{"compound": "Be3Se4Zn", "space_group": "#121", "system": "substitutional arsenic impurity at the selenium site (As(Se))", "method": "the study of a defect (r2SCAN, against HSE06's band edges, with one trapped carrier's self-interaction removed)", "ΔEf of the defect at midgap under optimal growth conditions for its formation [eV]": 0.47}
{"compound": "MgO3Si", "space_group": "#60", "system": "interstitial cobalt (Co(i))", "method": "the study of a defect (r2SCAN, against HSE06's band edges)", "ΔEf of the defect at midgap under optimal growth conditions for its formation [eV]": 3.21, "interstitial E_f at EF = Eg/2 (elemental chemical potential) [eV]": 3.21}